First-principles data

tetragonal Li2TiGeO5 [P4/nmm, No. 129] | r2SCAN | mean Bader charge on lithium atoms: 0.91 e | mean Bader charge on titanium atoms: 2.29 e | mean Bader charge on germanium atoms: 2.48 e | mean Bader charge on oxygen atoms: -1.32 e